Within PBEsol, FePt (Pm-3m) (remark: not the ground state) is found to have a net magnetic moment of 3.43 μB per formula unit.